Q: What does r2SCAN meta-GGA give for ThSi2 [P6/mmm]?
A: The volume of the conventional unit cell (Z = 1) is 61.19 Å³ and the volume per atom is 20.40 Å³.

Task: estimate the DFT-LDA result for In$_2$PAs [P$\bar{4}$m2, #115].
Answer: volume of the unit cell 103.8 Å³, number of formula units Z 1 and volume per atom 25.96 Å³

Q: What does DFT (PBEsol) give for ZrSiO [P4/nmm, #129]?
A: The unit cell volume (Z = 2) is 78.10 Å³.

Q: What does DFT (PBEsol) give for Ga$_2$Te$_5$ [I4/m, #87]?
A: The unit cell volume is 422.2 Å³ and the number of formula units Z is 2.

Task: estimate the PET-OMAD-S (machine-learned potential) result for InAl5N6 [P31m].
Answer: unit cell volume 134.3 Å³, number of formula units Z 1 and volume per atom 11.19 Å³

Q: What does r2SCAN meta-GGA give for LaRu$_4$P$_{12}$ [Im$\bar{3}$, #204]?
A: The cell volume is 528.4 Å³, the number of atoms in the cell is 34 and the volume per atom is 15.54 Å³.

Q: What does DFT (PBE) give for CoNiPd2 [Pmm2]?
A: The unit-cell volume (Z = 2) is 106.2 Å³ and the volume per atom is 13.28 Å³.

Task: estimate the r2SCAN meta-GGA result for La$_2$Cr$_2$Ge$_2$N [C2/m, #12].
Answer: unit cell volume (14 atoms) 269.9 Å³ and volume per atom 19.28 Å³

Task: estimate the DFT (PBEsol) result for Li2CaSiO4 [I-42m].
Answer: cell volume (16 atoms) 163.2 Å³

Task: estimate the r2SCAN+rVV10 result for Ir$_2$SbO$_6$ [C2/m, #12].
Answer: cell volume V (Z = 2) 194.4 Å³

Q: What does PBEsol+D3(BJ) give for TeO$_2$ [C2/c, #15]?
A: The volume of the unit cell (Z = 4) is 174.4 Å³.

Q: What does DFT (PBEsol) give for Cs$_2$SnF$_6$ [P$\bar{3}$m1, #164]?
A: The volume of the conventional unit cell (9 atoms) is 171.0 Å³.